First-principles data

Er4OsBr4 (space group C2/c, no. 15), 189Os Mössbauer spectroscopy | r2SCAN+rVV10 | isomer shift δ at the Os site referred to the iridium-189 source -1.44 mm/s